Computed values

Compound & Space group & Functional & Result \\
\hline
InGeTe3 & P-31m & r2SCAN+rVV10 and r2SCAN & Frohlich constant for electrons 0.502; stabilisation energy of the electron polaron 8.1 meV; effective mass of the electron polaron 0.41 m_0; average longitudinal optical (LO) phonon energy 16 meV \\
Al(SO4)(OH) & C2/c & r2SCAN meta-GGA & Frohlich constant for electrons 2.14; stabilisation energy of the electron polaron 191 meV; effective mass of the electron polaron 0.75 m_0; Fröhlich coupling constant α for holes 5.26; polaron binding energy Ep (holes) 500 meV; average longitudinal optical (LO) phonon energy 87 meV \\
BaCaZnAs2 & Cmc21 & r2SCAN+rVV10 and r2SCAN & Frohlich constant for electrons 0.714; stabilisation energy of the electron polaron 17 meV; effective mass of the electron polaron 0.36 m_0; Fröhlich coupling constant α for holes 0.774; polaron binding energy Ep (holes) 19 meV; polaron-renormalized hole effective mass 0.48 m_0 \\
TiAuGa & F-43m & r2SCAN meta-GGA & Frohlich constant for electrons 0.127; stabilisation energy of the electron polaron 3.8 meV; effective mass of the electron polaron 0.85 m_0; Fröhlich coupling constant α for holes 0.204; polaron binding energy Ep (holes) 6.1 meV; average longitudinal optical (LO) phonon energy 30 meV \\
LiBrO4·3H2O & P6_3mc & r2SCAN+rVV10 and r2SCAN & Frohlich constant for electrons 3.22; stabilisation energy of the electron polaron 220 meV; effective mass of the electron polaron 1.8 m_0; Fröhlich coupling constant α for holes 9.98; average longitudinal optical (LO) phonon energy 65 meV \\
crocoite (PbCrO4) & - & r2SCAN meta-GGA & Frohlich constant for electrons 4.13; stabilisation energy of the electron polaron 137 meV; Fröhlich coupling constant α for holes 4.09; polaron binding energy Ep (holes) 136 meV; polaron-renormalized hole effective mass 3.3 m_0; average longitudinal optical (LO) phonon energy 32 meV \\
Al9Si2O16(BO3) & Cm & r2SCAN meta-GGA & Frohlich constant for electrons 1.87; stabilisation energy of the electron polaron 180 meV; effective mass of the electron polaron 0.65 m_0; Fröhlich coupling constant α for holes 9.51; average longitudinal optical (LO) phonon energy 94 meV \\
LiTbP4O12 & C2/c & r2SCAN meta-GGA & Frohlich constant for electrons 2.42; stabilisation energy of the electron polaron 172 meV; effective mass of the electron polaron 0.86 m_0; Fröhlich coupling constant α for holes 12.7; average longitudinal optical (LO) phonon energy 69 meV \\
AgPO4 & C2/c & r2SCAN meta-GGA & Frohlich constant for electrons 1.96; stabilisation energy of the electron polaron 162 meV; Fröhlich coupling constant α for holes 2.13; average longitudinal optical (LO) phonon energy 80 meV \\
gamma′-GaSe & R-3m & r2SCAN+rVV10 and r2SCAN & Frohlich constant for electrons 0.267; stabilisation energy of the electron polaron 8.2 meV; effective mass of the electron polaron 0.15 m_0; Fröhlich coupling constant α for holes 0.541; polaron binding energy Ep (holes) 17 meV; polaron-renormalized hole effective mass 0.36 m_0 \\
MgMoO4 & C2/c & r2SCAN+rVV10 and r2SCAN & Frohlich constant for electrons 3.70; stabilisation energy of the electron polaron 280 meV; effective mass of the electron polaron 6.3 m_0; average longitudinal optical (LO) phonon energy 72 meV \\
Y2GeO5 & C2/c & r2SCAN meta-GGA & Frohlich constant for electrons 2.10; stabilisation energy of the electron polaron 138 meV; effective mass of the electron polaron 0.72 m_0; average longitudinal optical (LO) phonon energy 64 meV \\
Na4Ga3Ge3O12I & P-43n & r2SCAN meta-GGA & Frohlich constant for electrons 2.67; stabilisation energy of the electron polaron 121 meV; effective mass of the electron polaron 0.73 m_0; average longitudinal optical (LO) phonon energy 44 meV \\
ScSnNbO6 & P4_2nm & r2SCAN meta-GGA & Frohlich constant for electrons 2.48; stabilisation energy of the electron polaron 216 meV; effective mass of the electron polaron 2.0 m_0; Fröhlich coupling constant α for holes 2.99; polaron binding energy Ep (holes) 263 meV; polaron-renormalized hole effective mass 3.5 m_0 \\
ThSe2 & Pnma & r2SCAN+rVV10 and r2SCAN & Frohlich constant for electrons 1.40; stabilisation energy of the electron polaron 32 meV; effective mass of the electron polaron 0.99 m_0; Fröhlich coupling constant α for holes 1.06; polaron binding energy Ep (holes) 24 meV; polaron-renormalized hole effective mass 0.49 m_0 \\
Cu2ZnTiS4 & I-42m & r2SCAN meta-GGA & Frohlich constant for electrons 0.525; stabilisation energy of the electron polaron 21 meV; effective mass of the electron polaron 1.3 m_0; average longitudinal optical (LO) phonon energy 39 meV \\
Pb3(SeO3)2I2 & C2/c & r2SCAN meta-GGA & Frohlich constant for electrons 2.56; stabilisation energy of the electron polaron 65 meV; effective mass of the electron polaron 0.66 m_0; average longitudinal optical (LO) phonon energy 25 meV \\
C8H11NO7 & P-1 & r2SCAN+rVV10 and r2SCAN & Frohlich constant for electrons 6.03; Fröhlich coupling constant α for holes 7.07; average longitudinal optical (LO) phonon energy 64 meV \\
CaY2Te4 & P2/m & r2SCAN+rVV10 and r2SCAN & Frohlich constant for electrons 1.06; stabilisation energy of the electron polaron 26 meV; effective mass of the electron polaron 0.47 m_0; Fröhlich coupling constant α for holes 1.06; polaron binding energy Ep (holes) 26 meV; polaron-renormalized hole effective mass 0.50 m_0 \\
Ca4YO(BO3)3 & Cm & r2SCAN meta-GGA & Frohlich constant for electrons 2.95; stabilisation energy of the electron polaron 192 meV; effective mass of the electron polaron 1.3 m_0; Fröhlich coupling constant α for holes 6.59; average longitudinal optical (LO) phonon energy 62 meV \\
YCoTeO6 & P-31c & r2SCAN+U & Frohlich constant for electrons 5.50; stabilisation energy of the electron polaron 359 meV; Fröhlich coupling constant α for holes 5.95; average longitudinal optical (LO) phonon energy 60 meV \\
GaO & Imm2 & r2SCAN meta-GGA & Frohlich constant for electrons 0.872; stabilisation energy of the electron polaron 58 meV; effective mass of the electron polaron 0.31 m_0; Fröhlich coupling constant α for holes 1.48; polaron binding energy Ep (holes) 101 meV; polaron-renormalized hole effective mass 0.88 m_0 \\
BaTb2O4 & Pnma & r2SCAN meta-GGA & Frohlich constant for electrons 2.37; stabilisation energy of the electron polaron 152 meV; effective mass of the electron polaron 1.1 m_0; Fröhlich coupling constant α for holes 4.75; polaron binding energy Ep (holes) 317 meV; average longitudinal optical (LO) phonon energy 62 meV \\
Ba3GaN3 & P63/m & r2SCAN meta-GGA & Frohlich constant for electrons 0.991; stabilisation energy of the electron polaron 41 meV; effective mass of the electron polaron 0.32 m_0; average longitudinal optical (LO) phonon energy 41 meV \\
BaSr2MoN4 & Pmn2_1 & r2SCAN meta-GGA & Frohlich constant for electrons 2.02; stabilisation energy of the electron polaron 102 meV; effective mass of the electron polaron 1.5 m_0; Fröhlich coupling constant α for holes 3.35; polaron binding energy Ep (holes) 173 meV; polaron-renormalized hole effective mass 6.4 m_0 \\